Simulation summary

compound & space group & case & experimental value & theory & remark & result \\
\hline
szomolnokite (FeSO4·H2O) & C2/c & - & - & r2SCAN+U & - & Vzz(S) -1.78 ×10²¹ V/m²; η of the EFG at S 0.89; magnitude of the S quadrupole coupling constant 2.99 MHz; highest S NQR frequency 1.68 MHz \\
Bi2NiF8 & C2/m & - & - & r2SCAN+U+rVV10 & - & density-of-states mass md* for holes 9.8 m_0; effective DOS Nv (T = 300 K) 7.7e+20 cm⁻³; energy separation to the next valence band of the same spin 0.02 eV \\
Y2PdZn3Al4 & P-4m2 & - & - & DFT (r2SCAN) & - & reflectance dip wavelength 400 nm; reflectivity at the dip wavelength 50 % \\
Cs3B6H12Se4Br & P63mc & bromine vacancy (VBr) & - & r2SCAN with HSE06 band edges & - & 0–0 transition energy for hole capture starting from charge state 0 4.18 eV; relaxation energy E_rel (hole capture, initial charge 0) 0.61 eV; average phonon energy for hole capture in charge state 0 32 meV; ΔEb (classical, nonradiative hole capture, q = 0) 5.24 eV; luminescence peak if a centre of charge 0 captures a hole radiatively 3.57 eV; emission FWHM at 300 K for hole capture in charge state 0 0.44 eV \\
Ru3Ir2NiAl2 & - & (110) film, about 8 Å thick (on the ordered crystal's own axes) & - & DFT (PBEsol) & - & DOS within ~0.2 eV of EF 1.035 states/eV per atom \\
AlAuSe2 & Ibam & silicon dopant on an aluminum site (SiAl) & - & DD-RSH-CAM & further charges may be stable & (-1/+1) transition level above the valence band 1.61 eV; (-1/+1) transition level below the conduction band 0.86 eV \\
vanadium oxydifluoride & P21/c & - & VOF2 (phase not stated): density = 3.396 g/cm³ (293 K, pycnometry) & r2SCAN+U & - & energy above hull (E_hull) 27 meV per atom; ρ 3.53 g/cm³ \\
PrPd2O4 & I41/a & - & - & DFT (r2SCAN) & - & average Bader volume per Pr atom 16.1 Å3; average Bader volume per Pd atom 13.9 Å3; average Bader volume per O atom 11.3 Å3 \\
SnPdNiHf & F-43m & - & - & DFT (r2SCAN) & - & imaginary dielectric function ε2 (interband only) at 3 eV 14; imaginary dielectric function ε2 (interband only) at 5 eV 14 \\
Rh2DyGe2 & I4/mmm & - & - & DFT (r2SCAN) & - & n(Dy 5d) per atom summed over filled states 2.0; centre of gravity of the occupied Dy 5d states with respect to the Fermi energy -2.93 eV; n(Rh 4d) per atom summed over filled states 8.4; centre of gravity of the occupied Rh 4d states with respect to the Fermi energy -3.18 eV; n(Ge 4s) per atom summed over filled states 1.3; centre of gravity of the occupied Ge 4s states with respect to the Fermi energy -9.76 eV \\
MoTiGeC3 & P3m1 & (0001) biaxial strain, ε = +1.6% & - & OFR2 & - & theoretical bandgap energy 0.00 eV \\
Ca2Rh4GaGe3 & P-4m2 & - & - & DFT (r2SCAN) & - & theoretical bandgap energy 0.00 eV \\